r²SCAN+rVV10 gives the niobium molybdenum telluride Nb3MoTe2 (space group P4mm, no. 99) a volume of the conventional unit cell (Z = 1) of 127.3 Å³. PBEsol gives Ru5Ir intermetallic (space group P4/mmm, no. 123) a volume of the conventional unit cell (Z = 1) of 80.92 Å³. r²SCAN+U gives Cr2CoCaBa2F14 (space group C2/c, no. 15) a volume of the conventional unit cell of 1079 Å³, a number of atoms in the cell of 80 and a volume per atom of 13.49 Å³. SevenNet-l3i5 (machine-learned potential) predicts that Pt3Ag2 (space group P-3m1) has a volume of the conventional unit cell (5 atoms) of 81.98 Å³. PBEsol+D3 gives LiAgO2 (space group C2/m) a volume of the conventional unit cell (8 atoms) of 84.02 Å³. HSE06 gives post-aragonite SrCO3 (space group Pmmn) a volume of the conventional unit cell (Z = 2) of 118.9 Å³. LDA predicts that TiRhAl5 intermetallic (space group P4/mmm, no. 123) has a volume of the conventional unit cell (7 atoms) of 108.6 Å³ and a volume per atom of 15.51 Å³. PBEsol gives Ti4RhCu3 intermetallic (space group P4mm, no. 99) a volume of the conventional unit cell (8 atoms) of 112.4 Å³. WC gives the hafnium zirconium silicide Hf3Zr5Si8 (space group Pm, no. 6) a volume of the conventional unit cell of 275.1 Å³ and a number of atoms in the cell of 16. rev-vdW-DF2 predicts that alpha-AgGaO2 (space group R-3m) has a volume of the conventional unit cell (hexagonal axes) of 146.8 Å³, a number of atoms in the cell of 12 and a volume per atom of 12.23 Å³. BEEF-vdW predicts that the gallium aluminum arsenide Ga2AlAs3 (space group Cmc2_1, no. 36) has a volume of the conventional unit cell (Z = 4) of 576.0 Å³ and a volume per atom of 24.00 Å³. PBEsol gives Ta2BP (space group R-3m, no. 166) a volume of the conventional unit cell (hexagonal axes, Z = 3) of 166.3 Å³. HSE06 predicts that BaInAu2Zn (space group I-4m2) has a volume of the conventional unit cell (Z = 2) of 250.7 Å³ and a volume per atom of 25.07 Å³. optB86b-vdW predicts that the rubidium indium oxide RbInO2 (space group R3m, no. 160) has a volume of the conventional unit cell (hexagonal axes) of 188.5 Å³, a number of formula units Z of 3 and a volume per atom of 15.71 Å³. vdW-DF-cx gives SrHI3O9 (space group P2_1/c, no. 14) a volume of the conventional unit cell of 808.6 Å³ and a number of atoms in the cell of 56. r²SCAN+U predicts that RbFeBP2O9H (space group P2_1/c, no. 14) has a volume of the conventional unit cell of 747.6 Å³ and a number of formula units Z of 4.